* Ti5W [P-62m]: r2SCAN meta-GGA bandgap calculated with spin–orbit coupling (SOC) 0.00 eV
* HfTiWSn [P4mm]: HSE06 hybrid DFT lowest optical phonon frequency at Γ (imaginary shown as negative) 122.8 cm⁻¹